Compound; Symmetry; System; Theory; Thin-film refractive index (n) at λ = 365 nm; Extinction coefficient k of the film at 365 nm
Li₂In₂AlGe₂As; Imm2, no. 44; gap: own, wavelength: 365, period: 100, width: 30, height: 150; r2SCAN, with independent particles; 3.95; 2.77